Computed values

DFT (r2SCAN) gives cubic Mg3ZnO4 (space group No. 221) a mean sound velocity (Debye average) of 5.69 km s⁻¹, a highest acoustic velocity v_max over all propagation directions of 8.97 km s⁻¹, a minimum acoustic velocity v_min over all propagation directions of 4.57 km s⁻¹, a Z_ac (polycrystalline) of 38.4 MRayl and a Cahill's glass limit of the phonon thermal conductivity at 300 K of 1.63 W m⁻¹ K⁻¹.
DFT (r2SCAN) gives trigonal Y4Mg3In14Sn3N24 (space group No. 143) a mean sound velocity (Debye average) of 3.41 km s⁻¹, a highest acoustic velocity v_max over all propagation directions of 6.13 km s⁻¹, a minimum acoustic velocity v_min over all propagation directions of 2.84 km s⁻¹, a Z_ac (polycrystalline) of 36.4 MRayl and a Cahill's glass limit of the phonon thermal conductivity at 300 K of 0.95 W m⁻¹ K⁻¹.